First-principles data

With derived from AMSET without the carriers' screening of phonons (r2SCAN's bands fitted to HSE06's, with spin-orbit coupling), and from the phonons' Boltzmann equation (r2SCAN), we obtain for rhombohedral ordered In$_{1.5}$Ga$_{0.5}$O$_3$ (No. 146) (temperature: 900, bands: hse06, carriers: electrons, doping: 19) a peak figure of merit with electrons at 900 K for the lattice scaled from 300 K of 0.067.
Calculations on orthorhombic B$_2$PAs (No. 26) with GFN1-xTB (tight binding) yield a lowest optical phonon at the zone centre (negative if imaginary) of 128.7 cm⁻¹.
Calculations on rhombohedral In$_3$Al$_2$N$_2$As$_3$ (No. 160) with MACE-MPA-0 (machine-learned potential) yield a bulk modulus of 76 GPa.
With r2SCAN with HSE06 band edges, we obtain for a F substitutional on O in monoclinic Pb$_4$O(BO$_3$)(PO$_4$) (No. 14) (4e site, x = 0.21, y = 0.72, z = 0.16, in the growth limit that most favours the defect) (remark: further charges may be stable) a formation energy with Fermi level at valence band top (charge +1) of -1.98 eV and a formation energy with Fermi level at valence band top (charge -1) of 3.80 eV.
Calculations on CsRbHgF6 (No. 156) with r2SCAN yield a distance to the next valence band of its spin of 0.03 eV.
Calculations on F interstitial at the NiSi$_2$(001)/Si(001) interface (2D concentration of 1.69×10¹⁴ atoms per cm²) with HSE06 (remark: another sort of site lies lower; an idealized interface; the same calculation in r2SCAN failed its lab check) yield an electron barrier of 0.55 eV and a hole barrier of 0.60 eV.
Calculations on the hexagonal TiNi$_2$(10$\bar{1}$0) surface (No. 194) (4.1 Å thick film) with r2SCAN+rVV10 yield a density of states within about 0.2 eV of the Fermi level of 1.331 states/eV per atom.
Calculations on tetragonal NbNi$_2$Al$_5$ (No. 139) with r2SCAN yield a resistivity at 300 K of a square wire 8 nm wide in r2SCAN, with any correction for spin-orbit coupling of 26.7 μΩ cm, a Drude lifetime of the electrons at 300 K of 17.3 fs, a phonon-limited resistivity at 77 K by Ziman's formula in r2SCAN, with any correction for spin-orbit coupling of 1.84 μΩ cm, a plasma energy in r2SCAN of 4.11 eV, a rise of the phonon-limited resistivity with temperature at 300 K in r2SCAN, with any correction for spin-orbit coupling of 0.389 % per K and a ratio of the highest to the lowest resistivity by direction in r2SCAN, with any correction for spin-orbit coupling of 2.31.